Simulation summary

formula & space group & system & method & conduction-band effective mass [m_0] \\
\hline
DyCrTeO$_{6}$ & P$\bar{3}$1c, No. 163 & - & r2SCAN+U & 0.93 \\
Ag$_{2}$Na$_{3}$H$_{5}$ & C2/m, No. 12 & - & BEEF-vdW & 0.75 \\
As$_{2}$LiRbSi & C2/m, #12 & - & r2SCAN+rVV10 & 0.21 \\
SrLiBi & P$\bar{6}$m2, No. 187 & - & DFT-HSE06 & 0.52 \\
FrZnH$_{3}$ & P2$_{1}$/c, No. 14 & - & DFT-r2SCAN & 0.66 \\
LiZrNO & Pmmn, No. 59 & - & DFT-PBEsol & 0.67 \\
Zn$_{3}$S$_{2}$Te & I$\bar{4}$m2, No. 119 & - & DFT (LDA) & 0.12 \\
NaCaLuH$_{6}$ & P$\bar{6}$, No. 174 & under biaxial strain of +1.6% in the (11$\bar{2}$0) plane, other dimensions fixed & BEEF-vdW & 1.10 \\
vanadium tetrafluoride (VF$_{4}$) & Cmmm, No. 65 & - & r2SCAN+U+rVV10 & 20.00 \\
CrMn$_{2}$Si$_{6}$ & C222, No. 21 & - & DFT-r2SCAN & 2.00 \\
defect pyrochlore silver antimonate & - & - & DFT-r2SCAN & 0.26 \\
C$_{14}$H$_{17}$NO$_{3}$S & P2$_{1}$, No. 4 & - & r2SCAN+rVV10 & 5.30 \\
SrSc$_{2}$Se$_{4}$ & P2/m, No. 10 & - & r2SCAN+rVV10 & 0.53 \\
Sr2BN2F & Pnma & - & DFT-r2SCAN & 0.47 \\
FrBiS$_{2}$ & R$\bar{3}$m, No. 166 & - & r2SCAN+rVV10 & 0.27 \\
K$_{3}$NaTe$_{4}$O$_{10}$ & Pm, No. 6 & - & DFT-r2SCAN & 1.17 \\